formula	space group	functional	volumetric mass density [g/cc]	decomposition energy (negative if stable) [meV per atom]	cohesion energy [eV per atom]
TiMgAg2S4	C2/m, No. 12	r²SCAN	4.12	57	3.96